{"compound": "non-crystalline Si0.42Al0.3Mg0.15Y0.13O1.17N0.31", "method": "a learned potential", "mass density [g/cm^3]": 3.138, "number density n [atoms/nm³]": 80.595, "cation coordination number (average)": 4.523}
{"compound": "Ge3LaPt2", "space_group": "I4/mmm, no. 139", "method": "r²SCAN", "bare plasma frequency ωpl [eV]": 4.02, "root-mean-square Fermi velocity [×10⁵ m/s]": 4.66, "interconnect figure of merit ρλ [×10⁻¹⁶ Ω m²]": 15.3, "lowest Drude plasma frequency [eV]": 2.98, "maximum plasma frequency [eV]": 4.46, "resistivity–mean free path product along the best axis [×10⁻¹⁶ Ω m²]": 12.7}
{"compound": "PdPt4Ti", "space_group": "Cmmm, no. 65", "method": "r²SCAN", "ε2 at 0.5 eV excluding the intraband (Drude) term": 103, "ε2 at 0.75 eV excluding the intraband (Drude) term": 54, "ε2 at 1 eV excluding the intraband (Drude) term": 35, "ε2 at 1.25 eV excluding the intraband (Drude) term": 37, "ε2 at 1.5 eV excluding the intraband (Drude) term": 38, "ε2 at 2 eV excluding the intraband (Drude) term": 42}
{"compound": "FeO5ScZn2", "space_group": "Pnnm, no. 58", "method": "r2SCAN+U", "ρ [g/cm^3]": 4.95, "decomposition energy (negative if stable) [meV/atom]": 30}
{"compound": "I41md NbP(001) on I4/mmm BaO2(001)", "method": "r2SCAN+rVV10 with HSE06 band edges", "remark": "this method failed a lab check: a barrier's change between two metals on one substrate", "Schottky barrier Φn [eV]": 3.14, "Schottky barrier Φp [eV]": 0.718}
{"compound": "BNaO2", "space_group": "R-3c, no. 167", "measured": "formation enthalpy -976 kJ/mol (trigonal, 298 K)", "method": "GGA-PBE", "ΔHf [eV atom⁻¹]": -2.26}
{"compound": "AgI6LiPb2", "space_group": "R3, no. 146", "system": "P = 2 GPa", "method": "GGA-PBEsol", "softest optical mode frequency at q = 0 (negative if unstable) [cm-1]": 31.92, "average electronic part of the relative permittivity": 6.954, "orientationally averaged refractive index in the long-wavelength limit": 2.637}
{"compound": "UTiBr6", "space_group": "C2/m", "method": "r2SCAN+U+rVV10", "conduction-band mass along the layers [mₑ]": 1.6, "electron DOS effective mass [mₑ]": 5.5, "effective conduction band density of states (300 K) [cm⁻³]": 3.2e+20, "energy difference from the first conduction band to the next with the same spin [eV]": 0.40, "effective mass of holes [mₑ]": 2.7, "in-plane hole mass [mₑ]": 1.9}